Formula & Space group & Case & Theory & Surface ionisation energy by G0W0 [eV] & Surface electron affinity by G0W0 at the most stable face [eV] \\
\hline
ZnBe2Te3 & Cc & (010) surface & band alignment in G0W0 (on r2SCAN's bands) & 6.32 & 3.12 \\